Formula, Symmetry, Method, Result
tetragonal Zr₂TiAu₄, I4/mmm, r2SCAN meta-GGA, volume of the unit cell 260.7 Å³; number of formula units Z 2
hexagonal Zr₅Si₃P, P6₃/mcm, r2SCAN meta-GGA, volume of the unit cell (18 atoms) 329.2 Å³
orthorhombic Fe₆NiPt₅, Immm, r2SCAN meta-GGA, volume of the unit cell 324.0 Å³; number of atoms in the cell 24
orthorhombic TlV₂O₄(IO₃)₃, Ima2, r2SCAN meta-GGA, volume of the unit cell (Z = 4) 1156 Å³; volume per atom 15.21 Å³